HSE gives LaCuOSe in P4/nmm an energy of formation of -2.20 eV per atom.
PET-OMat-S (machine-learned potential) predicts that Sc4NS in C2/m has an energy of formation of -1.22 eV per atom.
r²SCAN predicts that Ca7SnSb2O2 in I4mm (spin-restricted) has an energy of formation of -1.79 eV per atom.
PET-MAD-S 1.6+D3(BJ) (machine-learned potential) predicts that AcZn2PN4 in I-42m has an energy of formation of -0.88 eV per atom.